Calculated properties

TiTaCo4Ni2 (Pmm2) by PBEsol (remark: another spin order may be lower) → magnetic moment 2.23 μB/formula unit
potassium metasilicate (Cmcm) by HSE06 → total magnetic moment 0.00 μB/formula unit
Rh3CuNi4 (P4/mmm) by rev-vdW-DF2 → magnetic moment per formula unit 0.38 μB
MnCo4Ga5 (P4/mmm) by r2SCAN → total spin moment 0.00 μB per formula unit
Sr5C2Te (Cm) by r2SCAN → total spin moment 0.00 μB per formula unit
kusachiite (copper bismuth oxide) by HSE06 (remark: not the ground state) → total magnetic moment 1.00 μB per formula unit
Ni2BeGaGe (P3m1) by PBEsol → total spin moment 0.00 μB per formula unit
K2ReI3Cl3 (Fmm2) by AM05 (remark: another spin order may be lower) → magnetic moment per formula unit 3.00 μB